First-principles data

At the vdW-DF-cx level, Be3Te8SeO16F12 (space group Pm) shows a net magnetization of 0.00 μ_B/atom.
According to r2SCAN, HfVS3Se (space group Pm) has a net magnetization of 0.17 μ_B/atom.
At the r2SCAN+rVV10 level, cubic LiBeSb (space group F4̄3m, cubic) shows a net magnetization of 0.00 μ_B/atom.
At the r2SCAN+U level, NiPtO4 (space group P4122) shows a net magnetization of 0.00 μ_B/atom.
According to PBEsol, Co2PtPdCuSi (space group Pmm2) (3 + 3 superlattice) has a net magnetization of 0.41 μ_B/atom.
At the r2SCAN+U level, tetragonal CdAlCrO₄ (space group P4₁22, tetragonal) shows a net magnetization of 0.00 μ_B/atom.
According to r2SCAN+rVV10, cubic CuAl₄Ge₄P₇ (space group F4̄3m, cubic) has a net magnetization of 0.00 μ_B/atom.
According to r2SCAN, hexagonal Ti₁₀Ge₃Sb₃ (space group P6̄2m, hexagonal) has a net magnetization of 0.11 μ_B/atom.
At the r2SCAN level, cubic Gd₃ZrO (space group Pm3̄m, cubic) shows a net magnetization of 0.00 μ_B/atom.
At the r2SCAN level, Ti4Pt3Cu4 (space group Immm) shows a net magnetization of 0.00 μ_B/atom.
According to r2SCAN, monoclinic K₂Cr₂TiS₆ (space group C2/m, monoclinic) has a net magnetization of 0.00 μ_B/atom.
At the HSE06 level, rhombohedral Gd₆TaO₁₂ (space group R3̄, rhombohedral) shows a net magnetization of 2.16 μ_B/atom.
According to r2SCAN+rVV10, monoclinic Pb₂Cu₃Cl₈ (space group C2/m, monoclinic) has a net magnetization of 0.08 μ_B/atom.
At the r2SCAN level, orthorhombic URhGe (uranium rhodium germanium) (space group Pnma, orthorhombic) shows a net magnetization of 0.00 μ_B/atom. As measured, it has a saturation moment per atom of 0.13 μB (ordered moment, per U).
According to r2SCAN, cubic RbOs₂O₆ (space group Fd3̄m, cubic) has a net magnetization of 0.00 μ_B/atom.
According to mBJ, LiCrS2 (space group C2/m) (at 1.5 GPa) has a net magnetization of 0.00 μ_B/atom.
According to WC, La2Mn3ZnSn4 (space group P-4m2) (remark: not the ground state) has a net magnetization of 1.04 μ_B/atom.
At the r2SCAN level, monoclinic Fe₃Pt₅ (space group C2/c, monoclinic) shows a net magnetization of 1.47 μ_B/atom.
According to LDA, a 2D form of trigonal MnS₂ (manganese disulfide) (space group P3̄m1, trigonal) (2 ML) has a net magnetization of 0.79 μ_B/atom.
At the r2SCAN level, ilmenite-type lithium tantalate shows a net magnetization of 0.00 μ_B/atom.
At the r2SCAN level, half-Heusler HfPdSn (space group F4̄3m, cubic) shows a net magnetization of 0.00 μ_B/atom.
According to PBEsol+SOC, trigonal SrMnSO₆ (space group P312, trigonal) has a net magnetization of 0.33 μ_B/atom.
At the LDA level, tetragonal TiCoNiCu (1 1 0) (space group P4mm, tetragonal) (4.2 Å thick layer) (remark: doubtful) shows a net magnetization of 0.00 μ_B/atom.
According to WC, trigonal Li₃CeSb₂ (space group P3̄m1, trigonal) (shear strain of +2.4% between the [112̄0] and [11̄00] directions) has a net magnetization of 0.16 μ_B/atom.
At the r2SCAN+rVV10 level, hexagonal ScIn₅S₉ (space group P6₃cm, hexagonal) shows a net magnetization of 0.00 μ_B/atom.
According to r2SCAN+U+rVV10, CsTl2MnI8 (space group P2/m) has a net magnetization of 0.39 μ_B/atom.
At the r2SCAN+U+rVV10 level, RbKFe2Cl8 (space group C2/m) shows a net magnetization of 0.00 μ_B/atom.
According to r2SCAN, TiV5Mo2 (space group I4/mmm) has a net magnetization of 0.37 μ_B/atom.
At the r2SCANh level, rhombohedral LaAuO₂ (space group R3̄m, rhombohedral) shows a net magnetization of 0.00 μ_B/atom.
According to r2SCANh, Rb2MoO4 (space group C2/m) has a net magnetization of 0.00 μ_B/atom.
According to r2SCAN, rhombohedral Lu₂O₃ (lutetia) (space group R3̄c, rhombohedral) has a net magnetization of 0.00 μ_B/atom.
At the r2SCAN level, Ba2Sr2BeO5 (space group Pmc21) shows a net magnetization of 0.00 μ_B/atom.